* LiScCuAl (F-43m): r²SCAN volume of the unit cell (16 atoms) 240.5 Å³
* WS2 (Pa-3): vdW-DF-cx volume of the unit cell (Z = 4) 203.5 Å³
* Sr2PdS3 (Immm): TPSS volume of the unit cell (12 atoms) 289.3 Å³
* CaLu₂O₄ (Cmcm, no. 63): HSE volume of the unit cell (Z = 4) 376.6 Å³
* PbSc₂SnO₆ (R3, no. 146): vdW-DF3-opt2 volume of the unit cell (hexagonal axes) 393.5 Å³, number of atoms in the cell 30
* Ba2CuO3 (Immm): r²SCAN volume of the unit cell (12 atoms) 204.2 Å³
* Ba₃In₂GeSi (Imm2, no. 44): r²SCAN volume of the unit cell 481.0 Å³, number of atoms in the cell 14
* Ti₂Si (P6₂22, no. 180): r²SCAN volume of the unit cell 279.7 Å³, number of formula units Z 6
* Zn₅OS₄ (I-4m2, no. 119): r²SCAN volume of the unit cell (20 atoms) 354.2 Å³
* nickel digermanide (Fm-3m, no. 225): HSE volume of the unit cell (Z = 4) 183.2 Å³
* Zr₂Ti₂Au (Cmmm, no. 65): EAM (force field) (remark: doubtful: it relaxed to a cell whose proportions differ from the given one's by over 8%) volume of the unit cell 402.1 Å³, number of atoms in the cell 20
* Ti₅CrIn₂ (I4/mcm, no. 140): r²SCAN volume of the unit cell 576.0 Å³, number of formula units Z 4
* ScC₂N₃Te (Pmma, no. 51): r2SCAN+rVV10 volume of the unit cell (14 atoms) 282.9 Å³
* ordered AgInZrTe₁.₅Se₁.₅ (Pm, no. 6): r²SCAN volume of the unit cell (12 atoms) 340.0 Å³
* AuCuPd (P2/m, no. 10): GGA-PBEsol volume of the unit cell (Z = 2) 86.78 Å³
* Pb₅Se₄Te (R-3m, no. 166): LDA volume of the unit cell (hexagonal axes) 858.4 Å³, number of formula units Z 3
* ordered Sc₀.₅Ga₀.₅N (P2/m, no. 10): PET-OMAD-S (machine-learned potential) volume of the unit cell 124.0 Å³, number of atoms in the cell 12, volume per atom 10.34 Å³
* copper(II) oxide (P6₃mc, no. 186): LDA volume of the unit cell 42.13 Å³, number of formula units Z 2
* NiPt3Al (Cm): GGA-PBEsol volume of the unit cell (10 atoms) 138.7 Å³
* Y₃CoNi₈ (R-3m, no. 166): r²SCAN volume of the unit cell (hexagonal axes, 36 atoms) 509.8 Å³
* SrZnAsI (R-3m): r2SCAN+rVV10 volume of the unit cell (hexagonal axes) 707.8 Å³, number of atoms in the cell 24, volume per atom 29.49 Å³
* LiCu2BiS4 (I-42m): r2SCAN+SOC volume of the unit cell (16 atoms) 334.3 Å³, volume per atom 20.89 Å³
* NbZr₃O₈ (P-4m2, no. 115): MACE-MPA-0 (machine-learned potential) volume of the unit cell (12 atoms) 138.1 Å³, volume per atom 11.51 Å³
* C11b molybdenum digermanide: LDA volume of the unit cell 87.09 Å³, number of atoms in the cell 6
* Cs₂TeCl₄I₂ (I4/m, no. 87): r2SCAN-L volume of the unit cell (Z = 2) 660.9 Å³, volume per atom 36.72 Å³
* WPd₂Cu (P4/mmm, no. 123): r²SCAN volume of the unit cell (Z = 1) 56.60 Å³
* ordered ScIn₀.₅Ga₀.₅O₃ (Cm, no. 8): SevenNet-0 (machine-learned potential) volume of the unit cell 262.1 Å³, number of atoms in the cell 20
* SrSiP₂ (I-42d, no. 122): HSEsol volume of the unit cell 357.0 Å³, number of atoms in the cell 16, volume per atom 22.31 Å³
* LaFe₂P₂ (I4/mmm, no. 139): GGA-PBEsol volume of the unit cell 152.9 Å³, number of formula units Z 2, volume per atom 15.29 Å³
* Nb4Ag3 (P6/mmm): SOGGA11 volume of the unit cell (Z = 1) 126.6 Å³
* Ta2AgF12 (P-1): rVV10 volume of the unit cell 219.8 Å³, number of formula units Z 1
* HfZr2TiO (P4/mmm): r²SCAN volume of the unit cell 86.85 Å³, number of atoms in the cell 5